First-principles data

tetragonal strontium titanate (I4/mcm) by r2SCAN -> cell volume V (Z = 4) 239.6 Å³